formula; symmetry; theory; magnetic moment per atom [μB per atom]
Y2CoNi2; Immm; r2SCAN; 0.00
FeGa2(PO4)3; C2; r2SCAN+U; 0.00
Cr2TiTe6; C2/m; r2SCAN+rVV10; 0.59
RbGd2CuSe4; Cmcm; r2SCAN+rVV10; 0.00
Rb3La2PuS6; C2/m; r2SCAN+rVV10; 0.42
YNiRh2Si2; Imma; r2SCAN; 0.00
MgNi2Pt9; P4/mmm; r2SCAN; 0.00
ZrMoN; P4/nmm; r2SCAN; 0.00
Sc5NSe4; I4/m; r2SCAN; 0.04
Cs3BaNi2F9; P-3m1; r2SCAN+U; 0.00
Mn6AlSi; P4/mmm; r2SCAN; 0.38
ZnAlCr4S8; F-43m; r2SCAN; 0.90